DFT results

PBEsol gives ScTiN2 (space group P4/mmm) (superlattice period 1 + 1) a density of electronic states g(E) within roughly 0.4 eV on either side of the Fermi level of 0.278 states/eV per atom, a Drude ħω_p (rms average over x, y and z) of 6.015 eV, an in-plane Drude plasma frequency of 5.927 eV, a c-axis Drude plasma frequency of 6.188 eV, a direction-averaged ρλ of 9.730 10⁻¹⁶ Ω m² and an in-plane ρ0 × λ (⊥ c) of 9.883 10⁻¹⁶ Ω m².

r²SCAN+SOC gives neutral Hf on the Zr site (HfZr) in Hf3Zr2N5 (space group R-3m) (30-site supercell) a density of electronic states g(E) within roughly 0.4 eV on either side of the Fermi level of 0.292 states/eV per atom.

PBE gives a B-for-C substitution (BC) (next to 3 Hf, 1 Nb and 2 Ta) in Hf2TaNbC4 (space group P2/m) (dopant: B, 25%) a density of electronic states g(E) within roughly 0.4 eV on either side of the Fermi level of 0.262 states/eV per atom.

vdW-DF-cx predicts that Hf2CN (space group P4/mmm) (superlattice period 3 + 3) (remark: doubtful: the k-mesh, or the interpolation on it, may be too coarse) has a density of electronic states g(E) within roughly 0.4 eV on either side of the Fermi level of 0.227 states/eV per atom.

PBE gives CrMo (space group Pm-3m) a density of electronic states g(E) within roughly 0.4 eV on either side of the Fermi level of 0.721 states/eV per atom and a ΔE_mix vs. Im-3m Cr and Im-3m Mo of 52.29 meV per atom.

optB88-vdW gives neutral Nb on the Ta site (NbTa) in TaNbC2 (space group P4/mmm) (32-site supercell) a density of electronic states g(E) within roughly 0.4 eV on either side of the Fermi level of 0.340 states/eV per atom.

r²SCAN+rVV10 gives Pt4SSeTe6 (space group P3m1) (remark: doubtful) a density of electronic states g(E) within roughly 0.4 eV on either side of the Fermi level of 0.458 states/eV per atom.

BLYP gives RhPt (space group P4/mmm) a density of electronic states g(E) within roughly 0.4 eV on either side of the Fermi level of 1.816 states/eV per atom and a ΔE_mix vs. Fm-3m Pt and Fm-3m Rh of -7.835 meV per atom.

RPBE gives rhombohedral Sb (space group R-3m) (remark: doubtful) a density of electronic states g(E) within roughly 0.4 eV on either side of the Fermi level of 0.158 states/eV per atom.

WC+SOC gives LaSnPb2 (space group P4/mmm) a density of electronic states g(E) within roughly 0.4 eV on either side of the Fermi level of 0.567 states/eV per atom.

LDA predicts that TiAl (space group P-3m1) (superlattice period 2 + 2) has a density of electronic states g(E) within roughly 0.4 eV on either side of the Fermi level of 0.784 states/eV per atom.

WC gives Ta2NbB6 (space group R-3m) (remark: doubtful) a density of electronic states g(E) within roughly 0.4 eV on either side of the Fermi level of 0.313 states/eV per atom.

PBEsol predicts that Zr2NbWC4 (space group P-1) has a density of electronic states g(E) within roughly 0.4 eV on either side of the Fermi level of 0.323 states/eV per atom.

PBE gives CoNiGe2 (space group Pmc21) a density of electronic states g(E) within roughly 0.4 eV on either side of the Fermi level of 0.381 states/eV per atom.

r²SCAN gives Mo2Co3Pt3 (space group P-4m2) a density of electronic states g(E) within roughly 0.4 eV on either side of the Fermi level of 0.861 states/eV per atom, a spin polarization near the Fermi level of 26.26 % and a highest spin magnetic moment among all atomic sites of 1.781 Bohr magnetons.

PBEsol predicts that WTaS4 (space group P2/m) has a density of electronic states g(E) within roughly 0.4 eV on either side of the Fermi level of 0.434 states/eV per atom.